Rb2SiP2 [Ibam, No. 72] by r2SCAN+rVV10 → volume of the unit cell (Z = 4) 583.6 Å³
Sc2ZrCo3 [P4/mmm, No. 123] by r2SCAN → unit-cell volume (6 atoms) 95.31 Å³, volume per atom 15.89 Å³
Hf5ZrN6 [C2/m, No. 12] by PBE → volume of the conventional unit cell (Z = 2) 281.8 Å³
LiNCO [R3m, No. 160] by PET-MAD-S 1.6 (machine-learned potential) → unit cell volume (hexagonal axes, Z = 3) 129.4 Å³